DFT results

1. CsK2OsO4 (space group I-4m2): r2SCAN magnetic moment 0.00 μB/formula unit
2. orthorhombic Ba3Ca3Sb4 (space group Pmc2_1, No. 26): r2SCAN magnetic moment 0.00 μB/formula unit
3. Sb3O3(BO3) (space group R3): r2SCAN+rVV10 magnetic moment 0.00 μB/formula unit
4. B2 CoTi: LDA magnetic moment 0.13 μB/formula unit
5. tetragonal BeCd2MgS4 (space group I-4, No. 82): r2SCAN+rVV10 magnetic moment 0.00 μB/formula unit
6. orthorhombic Ba2FeO6V (space group Pmm2, No. 25): HSE06 (remark: another spin order may be lower) magnetic moment 5.00 μB/formula unit
7. hexagonal AlC6Ta8Ti (space group P-6m2, No. 187): PW91 magnetic moment 0.49 μB/formula unit
8. tetragonal Ba4Ir (space group I4_1/amd, No. 141): r2SCAN+rVV10 magnetic moment 0.00 μB/formula unit
9. cubic Co4NiTa (space group F-43m, No. 216): r2SCAN (remark: another spin order may be lower) magnetic moment 6.25 μB/formula unit
10. hexagonal Ir3Li2Os (space group P6_3/mmc, No. 194): r2SCAN magnetic moment 0.00 μB/formula unit
11. orthorhombic Ir3Ru5 (space group Pmm2, No. 25): r2SCAN magnetic moment 0.00 μB/formula unit
12. trigonal AsNiO3 (space group P-31m, No. 162): HSE06 magnetic moment 0.00 μB/formula unit
13. Co3Ni3GeSi5 (space group Pmm2): LDA (remark: another spin order may be lower) magnetic moment 1.09 μB/formula unit
14. Li3Y2GaN4 (space group P-3m1): r2SCAN magnetic moment 0.00 μB/formula unit
15. tetragonal CuMn2Ni4Sb (space group I4/mmm, No. 139): r2SCAN magnetic moment 9.97 μB/formula unit
16. thortveitite-type copper pyroarsenate: r2SCAN magnetic moment 0.00 μB/formula unit